crystal	theory	remark	result
GaP (100) [F-43m]/ZnAl2Se4 (100) [I-4] interface	r2SCAN+rVV10	-	ideal work of separation 2.27 J m⁻²; shortest nearest-neighbour distance across the interface 2.29 angstrom; interfacial dipole 0.02 eV
HfIr3 (100) [Pm-3m]/TmN (100) [Fm-3m] interface	r2SCAN+rVV10	this method failed a lab check: work of separation	ideal work of separation 2.31 J m⁻²
Co2MnSi (110) [Fm-3m]/Sr3SiO (100) [Pnma] interface	r2SCAN+rVV10	this method failed a lab check: work of separation	ideal work of separation 1.13 J m⁻²
double-layer NbS3	r2SCAN+rVV10	this method failed a lab check: work of separation	W_sep 0.329 J m⁻²
CuBSe2 (101) [I-42d]/KZnF3 (110) [Pm-3m] interface	r2SCAN+rVV10	-	ideal work of separation 0.538 J m⁻²; shortest nearest-neighbour distance across the interface 2.06 angstrom; interfacial dipole 0.177 eV
Fm-3m Li2S(110) on P21/c LaVO4(010), fit 2	r2SCAN+rVV10	-	ideal work of separation 0.654 J m⁻²; shortest nearest-neighbour distance across the interface 1.96 angstrom; interfacial dipole 0.311 eV
Zn2V2O7 (110) [C2/m]/HfZrO4 (110) [P-1] [baddeleyite (110)] interface	r2SCAN+rVV10	-	ideal work of separation 1.56 J m⁻²; shortest nearest-neighbour distance across the interface 1.90 angstrom; interfacial dipole 1.00 eV
I41/a BaWO4(101) on P3121 BaZnO2(10-10)	r2SCAN+rVV10	-	ideal work of separation 0.97 J m⁻²; shortest nearest-neighbour distance across the interface 2.04 angstrom; interfacial dipole -1.65 eV
HfW2 (110) [Fd-3m]/V2AlC (0001) [P63/mmc] interface	r2SCAN+rVV10	-	ideal work of separation 4.85 J m⁻²; shortest nearest-neighbour distance across the interface 2.58 angstrom; work function of HfW2 minus that of V2AlC -0.636 eV
P41212 Ti5Si4(001) on P63/mmc Ru(0001)	r2SCAN+rVV10	-	ideal work of separation 4.23 J m⁻²; shortest nearest-neighbour distance across the interface 2.20 angstrom; work function of Ti5Si4 minus that of Ru -1.48 eV
Ta2Ni (101) [I4/mcm]/HfO2 (110) [Fm-3m] interface	r2SCAN+rVV10	this method failed a lab check: work of separation	ideal work of separation 2.55 J m⁻²
I4/mmm Gd2BiO2(001) on Fm-3m NaCl(100)	r2SCAN+rVV10	this method failed a lab check: work of separation	ideal work of separation 0.374 J m⁻²
film of Re (0001) on Li-terminated γ-LiAlO2-type LiAlO2 (101)	r2SCAN+rVV10	this method failed a lab check: a work of adhesion's change between two substrates	ideal work of separation 0.84 J m⁻²; work of adhesion (lesser of the work of separation and twice the metal surface energy) 0.84 J m⁻²; Young–Dupré contact angle 138 degrees
BeO (10-10) [P63mc]/TcP3 (100) [Pnma] interface	r2SCAN+rVV10	-	ideal work of separation 0.62 J m⁻²; shortest nearest-neighbour distance across the interface 1.85 angstrom; interfacial dipole -0.93 eV
Ti5Si4 (001) [P41212]/HfN (100) [Fm-3m] interface	r2SCAN+rVV10	-	ideal work of separation 2.39 J m⁻²; shortest nearest-neighbour distance across the interface 2.05 angstrom; work function of Ti5Si4 minus that of HfN 1.49 eV
Cu2ZnSiS4 (110) [Pmn21]/PbSe (100) [Fm-3m] interface	r2SCAN+rVV10	-	ideal work of separation 0.392 J m⁻²; shortest nearest-neighbour distance across the interface 2.47 angstrom; interfacial dipole 0.829 eV
NiSi2 (111) [Fm-3m]/TeO2 (110) [P41212] interface	r2SCAN+rVV10	this method failed a lab check: work of separation	ideal work of separation 0.85 J m⁻²
BaMg2P2 (0001) [P-3m1]/CdS (11-20) [P63mc] interface, lattice match 2	r2SCAN+rVV10	-	ideal work of separation 0.808 J m⁻²; shortest nearest-neighbour distance across the interface 2.44 angstrom; interfacial dipole -1.54 eV
C2/m CuAl(11-2) on R-3m KSmS2(10-14)	r2SCAN+rVV10	this method failed a lab check: work of separation	ideal work of separation 0.95 J m⁻²
Li2PdO2 (011) [Immm]/SiSe2 (100) [Ibam] interface	r2SCAN+rVV10	-	ideal work of separation 0.25 J m⁻²; shortest nearest-neighbour distance across the interface 2.66 angstrom; interfacial dipole -0.12 eV
ZrO2 (100) [P42/nmc]/Sr2SnS4 (010) [Ama2] interface, lattice match 3	r2SCAN+rVV10	-	ideal work of separation 0.873 J m⁻²; shortest nearest-neighbour distance across the interface 2.33 angstrom; interfacial dipole 0.379 eV
ZnGeP2 (110) [I-42d]/ZrSe3 (001) [P21/m] interface	r2SCAN+rVV10	-	ideal work of separation 0.33 J m⁻²; shortest nearest-neighbour distance across the interface 3.09 angstrom; interfacial dipole 0.36 eV
KCl (110) [Fm-3m]/RbLaO2 (10-14) [R-3m] interface, lattice match 2	r2SCAN+rVV10	-	ideal work of separation 0.367 J m⁻²; shortest nearest-neighbour distance across the interface 2.70 angstrom; interfacial dipole 0.666 eV
Fe3C (110) [Pnma]/SrMg2As2 (10-11) [P-3m1] interface	r2SCAN+rVV10	this method failed a lab check: work of separation	ideal work of separation 1.45 J m⁻²